Calculated properties

Cu2P5Si3 (Imm2, #44) by r2SCAN, quasi-harmonic to first order, at constant pressure, with the electrons' part, if any → constant-pressure heat capacity Cp at room temperature computed with the r2SCAN functional 209 J/(mol K)
barium cadmium bismuth hydride BaCdBiH (P3m1, #156), element: Ba by a learned potential, harmonic, on a structure that the potential relaxed and DFT didn't → upper edge divided by lower edge of the lowest-frequency gap in the phonon spectrum computed with a machine-learning force field (1 without a gap) 1.12, ZPE (MLIP) 49.5 meV/atom, MLIP vibrational entropy S_vib at 298 K 152.8 J/(mol K), MLIP-predicted mean barium phonon frequency 79 cm-1, one-dimensional root-mean-square displacement of barium at 298 K (MLIP) 0.115 Å
BIn3Sb4 (P-43m, #215) by DFT (PBEsol) → frequency of the lowest Γ-point optical mode (negative values denote imaginary frequencies) 36.09 cm-1, average linear CTE at room temperature 5.701 ppm/°C, Grüneisen parameter at room temperature 0.676, Cp(300 K) 187.68 J/(mol K), entropy S at T = 298.15 K 318.72 J/(mol K)
ordered Al0.5Ga0.5N (R-3m, #166) by PET-OMAD-S (machine-learned potential) → frequency of the lowest Γ-point optical mode (negative values denote imaginary frequencies) 197.7 cm-1, average linear CTE at room temperature 8.177 ppm/°C, linear thermal expansion coefficient perpendicular to the c axis at room temperature 9.263 ppm/°C, linear thermal expansion coefficient parallel to the c axis at room temperature 6.005 ppm/°C, Grüneisen parameter at room temperature 1.809, Cp(300 K) 37.02 J/(mol K)
ordered Zn0.5Hg0.5S (P-4m2, #115) by PET-OMAD-S (machine-learned potential) → average linear CTE at room temperature 5.655 ppm/°C, Grüneisen parameter at room temperature 0.658, Cp(300 K) 46.24 J/(mol K), entropy S at T = 298.15 K 72.62 J/(mol K)
sodium silver bismuth chloride NaAg2BiCl6 (C2/m, #12), temperature: 300 by PET-OMAD, anharmonic (SCPH), at 300 K (on a structure that the potential relaxed and DFT didn't) → V(300 K) from SCPH with an ML potential 26.17 A^3/atom, MLP-based SCPH phonon entropy Sph at room temperature 440 J/(mol K)
matlockite-type SrBrF (P4/nmm) by r2SCAN, quasi-harmonic to first order, at constant pressure → constant-pressure heat capacity Cp at room temperature computed with the r2SCAN functional 72.9 J/(mol K)
intermetallic CaAuPb (F-43m, #216) by r2SCAN, harmonic → upper-to-lower edge frequency ratio of the lowest phonon band gap (r2SCAN, 1 if no gap) 1.87, zero-point energy (ZPE) calculated with r2SCAN 18.5 meV/atom, S_vib(298 K, r2SCAN) 141.6 J/(mol K)